r2SCAN run on Hg₂Cd (I4/mmm, No. 139) finished: elastic constant C11 = 38.9 GPa, elastic constant C12 = 31.9 GPa, elastic constant C13 = 31.7 GPa, elastic constant C33 = 127 GPa, elastic constant C44 = 6.6 GPa, elastic constant C66 = 9.2 GPa